DFT results

Crystal; Space group; System; Functional; Theoretical band gap [eV]; observed
CaYbAg₂Bi₂; P3m1; -; HSE06; 0.08; -
Rb₄As₃; Cmcm; -; HSE06; 0.71; -
Co₃PtN; Pm3̄m; -; r²SCAN+SOC; 0.00; -
hexagonal niobium diboride; -; biaxial ε∥ = -1.6%, (101̄0) plane; PBEsol+SOC; 0.00; unstrained NbB2 (AlB2 type, P6/mmm): band gap 0 eV (a metal, no gap)
ZrNiSi; P2₁/m; -; r2SCAN; 0.00; -
YIn₃Cu₄O₈; R3̄m; -; evGW0@r²SCAN; 2.35; -
SrTe3O8; P42/m; -; DD-r²SCANH with spin-orbit coupling; 4.47; -
Cs₄Ca₃F₁₀; I4/mmm; -; HSE06; 8.41; -